Computed values

r2SCAN run on Al2O6Se [Pnnm] finished: static dielectric constant = 9
r2SCAN and PBEsol+U run on Sr3Cu2Fe2O5Se2 [I4/mmm] finished: static dielectric constant = 24
PBEsol run on CdO4Sc2 [Fd-3m] finished: static dielectric constant = 17
r2SCAN run on Ca2BiAlO6 [P21/c] finished: static dielectric constant = 17
PBEsol run on CaMgGe [F-43m] (remark: doubtful) finished: static dielectric constant = 17